Computed values

According to hybrid DFT (HSE06), AgBiO3 [R-3] has a calculated band gap of 0.00 eV. When it is measured, the optical gap is 0.8 eV (diffuse reflectance).